Compound & Symmetry & Method & Remark & Result \\
\hline
Ta3Co20B6 & Fm-3m & r2SCAN & - & total spin moment 22.9 μB/formula unit \\
MgGd3O & Pm-3m & N12 & not the ground state & magnetic moment per formula unit 20.80 μB \\
Ca3RhBi3 & C2/m & r2SCAN+rVV10 & - & magnetic moment 0.00 μB/formula unit \\
tungsten chromium oxide W2CrO9 & P4/mmm & PBE & - & total spin moment per formula unit 0.00 μB \\
F48 K8 Li8 Pb7 Ta1 & C2 & PBE0 & the magnetic order is undecided & net moment per formula unit 1.00 μB \\
Mg2In2Se5 & P1 & r2SCAN+rVV10 & - & magnetic moment 0.00 μB/formula unit \\
Sr2ScMnO5F & Pmmm & PBE & not the ground state & magnetic moment 3.0 μB per formula unit \\
GaAl5Sb6 & P31m & r2SCAN & - & net moment per formula unit 0.00 μB \\
potassium lanthanum ruthenium oxide KLaRu2O6 & P4/mmm & r2SCAN & doubtful; another spin order may be lower & magnetic moment per formula unit 3.97 μB \\
lead mercury fluoride PbHgF4 & P4/mmm & r2SCAN+rVV10 & - & total magnetic moment per formula unit 0.00 μB \\
potassium cobalt palladium fluoride K2CoPdF6 & P-1 & r2SCAN+U & - & net magnetic moment 1.0 μB per formula unit \\
magnesium technetium oxide MgTcO3 & R-3 & r2SCAN & - & magnetic moment 0.00 μB/formula unit \\
lithium calcium scandium oxide Li2Ca5Sc4O10 & R-3m & r2SCAN & - & total spin moment 1.01 μB per formula unit \\
potassium thorium iridium germanide KThIr3Ge3 & P4/nmm & r2SCAN+rVV10 & - & total magnetic moment 0.00 μB/formula unit \\
magnesium zirconium nitride Mg3Zr4N7 & I4/mmm & r2SCAN & - & magnetic moment 0.00 μB/formula unit \\
N1 O3 Re1 Sr2 & Cmcm & r2SCAN & - & magnetic moment 0.45 μB per formula unit \\
dimorphite (tetraarsenic trisulfide) & Pnma & r2SCAN & - & magnetic moment per formula unit 0.00 μB \\
Gd1 O4 Sb1 & P2/c & r2SCAN & another spin order may be lower & total magnetic moment 7.00 μB per formula unit \\
Li2MnTeO6 & P-31c & r2SCAN+rVV10 & - & net moment per formula unit 0.00 μB \\
VGeSn & Fdd2 & rVV10 & another spin order may be lower & total magnetic moment 0.64 μB/formula unit \\
scandium monoxide & Pm-3m & r2SCAN & - & net magnetic moment 0.3 μB per formula unit \\
manganese rhodium telluride MnRhTe & F-43m & r2SCAN & - & total spin moment per formula unit 4.12 μB \\
Rb6SiF12 & R-3 & r2SCAN & - & total spin moment 2.00 μB per formula unit \\
Ag2 Mn1 Se4 Si1 & Pmn2_1 & r2SCAN & - & magnetic moment per formula unit 0.00 μB \\
strontium calcium molybdenum telluride SrCaMoTe4 & Pnma & r2SCAN & - & total spin moment 0.00 μB per formula unit \\
PbSrRu2O6 & Imm2 & revPBE & another spin order may be lower & net moment 3.50 μB/formula unit \\
Mg-Ni-Ru-Sn compound Mg2NiRu3Sn2 & F-43m & r2SCAN & - & net moment 0.00 μB/formula unit \\
sodium bismuth vanadium oxide NaBiV2O6 & P1 & PBE+U & - & net moment per formula unit 0.00 μB \\
spinel CdCr2S4 & Fd-3m & vdW-DF2 & - & total magnetic moment per formula unit 6.00 μB \\
calcium lutetium tantalum nitride Ca2Lu2TaN5 & C2 & r2SCAN & - & total spin moment per formula unit 0.00 μB \\
cobalt palladium platinum germanide Co2PdPtGe2 & P4mm & r2SCAN & - & total spin moment per formula unit 0.00 μB \\
H2 Te1 U2 & I4/mmm & PBE & - & total spin moment per formula unit 3.27 μB \\